Computed values

Within PBEsol, TaRuN [P4/nmm] is found to have a unit cell volume (Z = 2) of 70.62 Å³.
rubidium germanium iodide [R3m] was studied in r2SCAN+rVV10, where its unit cell volume (hexagonal axes, Z = 3) equals 1013 Å³ and its volume per atom equals 67.53 Å³.
HfCuGaAl [Pmmm] was studied in r²SCAN, where its unit cell volume equals 62.63 Å³ and its number of formula units Z equals 1.
GaAl₃Sb₄ [Cm] was studied in r²SCAN, where its unit cell volume equals 470.3 Å³ and its number of formula units Z equals 2.
La₈Te [P6̄2m] was studied in PET-MAD-S 1.6 (machine-learned potential), where its unit cell volume (Z = 1) equals 320.5 Å³.
Ir₂ZnGa [P4/mmm] was studied in r²SCAN, where its unit cell volume equals 54.51 Å³ and its number of formula units Z equals 1.
Within r2SCAN+rVV10, NaCuMo₂N₄ [R3̄m] is found to have a unit cell volume (hexagonal axes, Z = 3) of 263.0 Å³.
Within PET-OMATPES (a learned potential that was trained on r2SCAN), at its own relaxed structure and not DFT's, hexagonal Pd2Ge [P-62m] is found to have a unit cell volume (Z = 3) of 135.7 Å³.
La₆BiSbO₆ [Cm] was studied in PBEsol, where its unit cell volume (Z = 2) equals 606.2 Å³ and its volume per atom equals 21.65 Å³.
Within PBE+D3(BJ), Al₂B₂N₃Sb [Pmm2] is found to have a unit cell volume (8 atoms) of 109.1 Å³ and a volume per atom of 13.63 Å³.
Within PBE, zinc oxide is found to have a unit cell volume of 49.64 Å³, a number of atoms in the cell of 4 and a volume per atom of 12.41 Å³.
Within MACE-MPA-0 (machine-learned potential), WGeSiO₆ [P2] is found to have a unit cell volume of 157.3 Å³ and a number of formula units Z of 1.
Within HSE06+D3, C₁₀H₁₀Cl₂HgN₆O₂ [P1̄] is found to have a unit cell volume (Z = 1) of 351.3 Å³.
tetradymite-type Sb₂Te₂Se [R3̄m] was studied in AM05, where its unit cell volume (hexagonal axes) equals 458.2 Å³, its number of formula units Z equals 3 and its volume per atom equals 30.55 Å³.
Within PBEsol, InAlO₃ [C2/m] is found to have a unit cell volume of 218.1 Å³ and a number of atoms in the cell of 20.
Within r2SCAN+U+rVV10, KAg₂CrCl₆ [R3] is found to have a unit cell volume (hexagonal axes) of 725.7 Å³ and a number of atoms in the cell of 30.
Within r²SCAN, Co₂O(PO₄) [P4₁22] is found to have a unit cell volume (Z = 4) of 344.0 Å³.
beta-gallium(II) sulfide [P6₃/mmc] was studied in vdW-DF-cx, where its unit cell volume equals 172.8 Å³ and its number of formula units Z equals 4.
titanium trifluoride [Pm3̄m] was studied in PBEsol, where its unit cell volume (4 atoms) equals 59.54 Å³.
BaSrTi2O6 [R3m] was studied in PET-OMat-S (machine-learned potential), where its unit cell volume (hexagonal axes, 30 atoms) equals 388.6 Å³.
KPt₄Ge₂ [I4₁/amd] was studied in r²SCAN, where its unit cell volume equals 511.6 Å³ and its number of atoms in the cell equals 28.
stannite CuZn₂GaSe₄ [I4̄2m] was studied in HSE06, where its unit cell volume (16 atoms) equals 362.7 Å³.
Within rev-vdW-DF2, ZnS [Cmcm] is found to have a unit cell volume of 181.1 Å³, a number of formula units Z of 4 and a volume per atom of 22.64 Å³.
Within PET-OMAD-S (machine-learned potential), In6AlSb7 [I-4m2] is found to have a unit cell volume (28 atoms) of 945.5 Å³.
Within N12, Cd3SbBr3 [Pm-3m] is found to have a unit cell volume of 197.3 Å³ and a number of formula units Z of 1.
Within r²SCAN, Co₃RuS₈ [R3̄] is found to have a unit cell volume (hexagonal axes, 36 atoms) of 516.2 Å³ and a volume per atom of 14.34 Å³.
Within r²SCAN, ZnSnSb2 [R3m] is found to have a unit cell volume (hexagonal axes, 12 atoms) of 378.0 Å³.
Within vdW-DF2, Mg3SiO [Imma] is found to have a unit cell volume of 310.1 Å³ and a number of atoms in the cell of 20.
2H-copper gallium oxide [P6₃/mmc] was studied in LDA, where its unit cell volume (Z = 2) equals 84.35 Å³ and its volume per atom equals 10.54 Å³.
Zn₂InNO₂ [Cmc2₁] was studied in PBEsol+U, where its unit cell volume (Z = 4) equals 292.1 Å³ and its volume per atom equals 12.17 Å³.
La₅In₂Bi [I4/mcm] was studied in r²SCAN, where its unit cell volume equals 1076 Å³ and its number of formula units Z equals 4.
Within PBEsol, Cs₂CaMn₂Te₄ [C2/m] is found to have a unit cell volume (Z = 2) of 621.9 Å³.